First-principles data

ensemble Monte Carlo (on r²SCAN's valleys corrected by HSE06) run on InSiS3 [P-31m] finished: average electron velocity over the first 50 nm at 100 kV/cm = 1.607 10⁷ cm/s, electron drift velocity vd at E = 100 kV/cm = 1.10 10⁷ cm/s
ensemble Monte Carlo (on r²SCAN's valleys corrected by HSE06) run on K2Zn3SnP4 [C222], bands: hse06, direction: fastest, kelvin: 300, field: 100, length: 50 (remark: with imaginary phonons left out, with couplings borrowed from higher states) finished: average electron velocity over the first 50 nm at 100 kV/cm = 1.35 10⁷ cm/s, electron drift mobility in the field direction from Monte Carlo simulation = 190 cm²/(V s)
ensemble Monte Carlo (on r²SCAN's valleys corrected by HSE06, with an input set by hand) run on Ga2Se5 [Pnn2], bands: hse06, direction: fastest, kelvin: 300, field: 100, length: 50, height: 0.38 (remark: with an input chosen by hand) finished: average electron velocity over the first 50 nm at 100 kV/cm = 0.76 10⁷ cm/s, electron drift mobility in the field direction from Monte Carlo simulation = 87 cm²/(V s)